Simulation summary

[HSE06] Y-Au-Ga compound YAu₆Ga (C2/m): calculated band gap Eg = 0.0 eV
[r2SCAN] yttrium iridium germanide Y₃Ir₄Ge₁₃ (Pm3̄n): electric field gradient Vzz at Y = 7.12 ×10²¹ V/m², yttrium electric field gradient (EFG) asymmetry parameter = 0.00
[r2SCAN] yttrium scandium indium nitride YSc₃In₂N₆ (P3̄m1): a-axis lattice constant = 3.286 Å, lattice parameter c = 15.81 Å
[r2SCAN] Fe-Pd-Bi compound FePd₁₂Bi₃ (P4/mmm): net spin moment = 0.3 μ_B/atom